DFT results

AlSiCN (#31)
functional: r2SCAN+rVV10
energy above the lowest-energy combination of other phases: 53 meV/atom

Ti3AlP4 (Pm)
functional: r2SCAN+rVV10
energy above the lowest-energy combination of other phases: 81 meV/atom
cohesive energy (E_coh): 5.19 eV/atom
DOS at the Fermi level: 0.34 per eV per atom